- AlScGa4Y2N8 (Amm2, No. 38), uniaxial [001] strain of -2%: hybrid DFT (HSE06) onset energy of strong light absorption (abs. coeff. 10/μm) 4.236 eV, R(589 nm) 16.71 %, refractive index at a wavelength of 589 nm 2.383, k at 589 nm 0.000, refractive index at a wavelength of 193 nm 2.755, k at 193 nm 1.552
- La4Se3S3 (P-1), 2 + 2 superlattice: DFT (PBEsol) onset energy of strong light absorption (abs. coeff. 10/μm) 2.315 eV, R(589 nm) 29.67 %, refractive index at a wavelength of 589 nm 3.372, k at 589 nm 0.252, refractive index at a wavelength of 193 nm 1.944, k at 193 nm 2.153
- InSiTe3 (P-31m), +3% shear strain between [11-20] and [1-100]: rev-vdW-DF2 onset energy of strong light absorption (abs. coeff. 10/μm) 1.172 eV, R(589 nm) 41.77 %, refractive index at a wavelength of 589 nm 3.750, k at 589 nm 1.788, refractive index at a wavelength of 193 nm 0.956, k at 193 nm 2.308
- In2AlPAs2 (Pm): hybrid DFT (HSE06) onset energy of strong light absorption (abs. coeff. 10/μm) 2.461 eV, R(589 nm) 31.80 %, refractive index at a wavelength of 589 nm 3.560, k at 589 nm 0.296, refractive index at a wavelength of 193 nm 1.552, k at 193 nm 2.587
- ZnCd4Se2S3 (C2): hybrid DFT (HSE06) onset energy of strong light absorption (abs. coeff. 10/μm) 3.643 eV, R(589 nm) 19.16 %, refractive index at a wavelength of 589 nm 2.555, k at 589 nm 0.062, refractive index at a wavelength of 193 nm 2.698, k at 193 nm 1.428
- Sn5Ge3O8 (I4mm): revPBE0 onset energy of strong light absorption (abs. coeff. 10/μm) 3.550 eV, R(589 nm) 20.05 %, refractive index at a wavelength of 589 nm 2.622, k at 589 nm 0.014, refractive index at a wavelength of 193 nm 2.144, k at 193 nm 2.043
- InCsSe (P4/nmm, No. 129): rMS-RPBEl onset energy of strong light absorption (abs. coeff. 10/μm) 2.184 eV, R(589 nm) 27.15 %, refractive index at a wavelength of 589 nm 3.112, k at 589 nm 0.422, refractive index at a wavelength of 193 nm 1.193, k at 193 nm 1.069
- CSe2 (Cmce): HSE06+D3(BJ) onset energy of strong light absorption (abs. coeff. 10/μm) 3.134 eV, R(589 nm) 18.73 %, refractive index at a wavelength of 589 nm 2.526, k at 589 nm 0.000, refractive index at a wavelength of 193 nm 1.598, k at 193 nm 0.251